DFT results

Formula	Space group	Case	Theory	Remark	Result
Fe$_{2}$U$_{3}$Si$_{7}$	Cmmm, no. 65	-	DFT (r2SCAN)	metallic, and in good metals electrons carry most of the heat	ratio of bulk modulus to shear modulus 1.48; longitudinal acoustic velocity 5.32 km/s; transverse elastic wave velocity v$_{t}$ 3.17 km/s; v$_{m}$ 3.51 km/s; Debye temperature (Θ$_{D}$) 411 K; minimum lattice thermal conductivity κ$_{min}$ 1.0 W/m·K
MnInSn2Se5	Cmc21, No. 36	-	r2SCAN+rVV10	-	energy cost of exfoliation per unit area (ΔE$_{exf}$) 32.6 meV/Å²; energy cost per atom of exfoliating a layer 90 meV/atom; interlayer binding energy without relaxation of the isolated layer 48.6 meV/Å²
AgCsTe$_{2}$	C2/m, no. 12	-	r2SCAN+rVV10	-	electron occupation of the 5p subshell per cesium atom 6.0; cesium 5p band centre (filled states only, valence band top at zero) -8.98 eV; electron occupation of the 4d subshell per silver atom 9.9; silver 4d band centre (filled states only, valence band top at zero) -4.35 eV; electron occupation of the 5s subshell per tellurium atom 1.8; tellurium 5s band centre (filled states only, valence band top at zero) -11.24 eV
Rh$_{2}$MnO$_{6}$	P4$_{2}$/mnm, no. 136	-	r2SCAN+U	-	N_3d(E$_{F}$) of Mn in states/(eV·Mn atom) 0.035; N_4d(E$_{F}$) of Rh in states/(eV·Rh atom) 0.36; N_2p(E$_{F}$) of O in states/(eV·O atom) 0.14
PH$_{4}$I	P4/nmm, no. 129	atomically thin sheet, 2 layers	HSE06+D3	-	cleavage energy 0.70 J/m²
Zn$_{4}$HgMgTe$_{6}$	P3m1, no. 156	-	DD-r2SCANH	-	calculated VBM–CBM gap 1.46 eV
Hf$_{3}$Si$_{2}$	P4/mbm, no. 127	-0.5% biaxial strain in the (001) plane	revTPSS	-	density of states within about 0.2 eV of the Fermi energy 0.699 states/eV per atom
Cr$_{2}$ThB$_{6}$	Immm, no. 71	-	r2SCAN + SOC	The undoped crystal's own electrons and holes change the coefficient by 10 μV/K or more up to 10²¹ per cm³ at 300 K, up to 10²¹ at 600 K and up to 10²¹ at 900 K, and the second set's often at heavier doping and lower temperature too. Those values hang on the overlap, and on giving electrons and holes the same relaxation time. r2SCAN can close a real gap	intrinsic thermopower at 300 K 13 μV/K; intrinsic thermopower at 600 K 15 μV/K; intrinsic thermopower at 900 K 15 μV/K
TaCa$_{2}$Na$_{3}$O$_{6}$	Fddd, no. 70	-	DFT (r2SCAN)	-	energy spacing of the two uppermost valence bands 0.00 eV
SnPb$_{4}$S$_{2}$Se$_{3}$	R-3m, no. 166	-	CHGNet 0.3.0 (machine-learned potential)	-	mean atomic volume 28.4 A^3/atom
ScTiPbN	P-3m1	P-3m1 order with 17% unlike pairs	r2SCAN+SOC	-	E$_{form}$ -1.19 eV per atom
CoMnGe	Pnma, no. 62	-	DFT (r2SCAN)	-	Δa/a (%) per 1% ΔV/V 0.57; percentage b-axis strain at 1% volumetric strain 0.33; Δc/c$_{0}$ in percent at a ΔV/V$_{0}$ of 1% 0.11
Sr3Ag4Sn4	Immm	-	DFT (r2SCAN)	-	N(E$_{F}$) including spin-orbit coupling 0.53 per eV per atom
Al$_{2}$GeTe$_{4}$	I-4, no. 82	-	r2SCAN + SOC	The undoped crystal's own electrons and holes change the coefficient by 10 μV/K or more up to 10¹⁸ per cm³ at 600 K and up to 10¹⁹ at 900 K, and the second set's often at heavier doping and lower temperature too. Those values hang on the gap, and on giving electrons and holes the same relaxation time. r2SCAN usually makes a gap too narrow. HSE06 gives these bands a gap of 0.88 eV	intrinsic thermopower at 300 K 137 μV/K; intrinsic thermopower at 600 K 86 μV/K; intrinsic thermopower at 900 K 54 μV/K
non-crystalline indium zinc tin oxide (Zn/(In+Zn+Sn) = 0.26, Sn/(In+Zn+Sn) = 0.25)	-	-	DFT (r2SCAN)	a learned potential made the glass	static dielectric constant ε$_{0}$ 14.877
IrRhVMg	F-43m, no. 216	-	DFT (r2SCAN)	-	mean atoms-in-molecules (AIM) charge on Mg 1.61 e; mean atoms-in-molecules (AIM) charge on V 1.26 e; mean atoms-in-molecules (AIM) charge on Rh -1.09 e; mean atoms-in-molecules (AIM) charge on Ir -1.78 e
HfCaSi$_{2}$O$_{7}$	C2, no. 5	-	DFT (r2SCAN)	-	electron effective mass for density of states calculations 0.66 m₀; conduction band effective density of states N$_{c}$ at 300 K 1.4e+19 cm^-3; E$_{CB2}$ − E$_{CB1}$ 0.48 eV; hole eff. mass 3.7 m₀; valence band DOS mass 5.2 m₀; effective density of states for holes at T = 300 K 3e+20 cm^-3
monoclinic ZrO$_{2}$	-	Ti-for-Zr substitution	hybrid DFT (HSE06)	the host may rearrange around Ti_Zr(+2); shallow levels aren't counted	maximum stable charge 2 e
LaSr$_{2}$SbO$_{6}$	R-3, no. 148	-	DFT (r2SCAN)	-	rms atomic displacement of strontium per Cartesian direction at 298 K 0.104 Å; rms atomic displacement of lanthanum per Cartesian direction at 298 K 0.075 Å; rms atomic displacement of antimony per Cartesian direction at 298 K 0.060 Å; rms atomic displacement of oxygen per Cartesian direction at 298 K 0.113 Å
NpRb$_{2}$I$_{2}$Br$_{4}$	I4/mmm, no. 139	-	r2SCAN+U	-	net magnetization 0.00 μB/atom
ordered LiBa$_{0.5}$Sr$_{0.5}$Sb	P-3m1, no. 164	-	AM05	-	calculated lowest direct bandgap 0.854 eV
rock-salt MgO (100)/rhombohedral InSe (0001)	-	-	r2SCAN+rVV10 with HSE06 band edges	-	valence band step from InSe to MgO -0.791 eV; conduction band step from InSe to MgO 4.78 eV
AuPd$_{14}$Ni	Amm2, no. 38	-	DFT (r2SCAN)	-	on-site magnetic moment m_Ni 1.28 μB; on-site magnetic moment m_Au 0.06 μB
chalcopyrite MgSiN2	I-42d	+3% biaxial strain in the (001) plane	DFT (PBEsol)	-	strain-induced change in total energy 8.634 meV/atom; half-trace of the in-plane stress tensor (compression negative) 4.324 GPa